Computed values

r2SCAN with HSE06 band edges gives a Mg_Al center in Al2O7Si2 (space group C2/c) (remark: further charges may be stable) an acceptor level (0/1-) above E_v of 2.30 eV and an acceptor level (0/1-) below E_c of 4.89 eV.

r2SCAN predicts that F4K2Mg (space group I4/mmm) has a magnetic moment per atom of 0.00 μB/atom.

r2SCAN predicts that AlScY2 (space group P4/mmm) has a reflectance at 450 nm of 47 %, a reflectance at 550 nm of 55 %, a reflectance at 633 nm of 60 % and a reflectance at 650 nm of 62 %.

PBEsol predicts that Mg4Al (space group I4/m) has an electron-phonon resistivity at 300 K of 5.7 μΩ cm.

r2SCAN gives As2O9Te2 (space group Cc) (remark: signs depend on the cell's orientation) a lattice-mediated part of the Pockels coefficient r33 of 3.95 pm/V, a lattice-mediated part of the Pockels coefficient r31 of -1.68 pm/V, a lattice-mediated part of the Pockels coefficient r62 of -0.85 pm/V, a lattice-mediated part of the Pockels coefficient r23 of -1.19 pm/V, a lattice-mediated part of the Pockels coefficient r53 of -0.57 pm/V and a lattice-mediated part of the Pockels coefficient r21 of -0.39 pm/V.

r2SCAN gives double perovskite O6SbSr2Y an electron effective mass m* of 0.46 m_e.

r2SCAN+rVV10 shifted to the HSE06 gap predicts that C15H13Cl2N5Zn (space group C2/c) has a RI (long-wavelength limit) of 1.87, an ion-clamped dielectric constant of 3.51, a n at 589 nm of 1.96, a zero-frequency electronic birefringence Δn(0) of 0.391, a refractive-index anisotropy at 589 nm of 0.479 and an Abbe number of 12.

r2SCAN+U predicts that Ti7W6O30 (space group P1) has a shear modulus of 63.6 GPa, an E of 155 GPa, a lateral contraction ratio ν of 0.22, a mass density of 6.03 g/cm3, a hydrostatic bulk modulus of 91.7 GPa and an A^U of 0.18.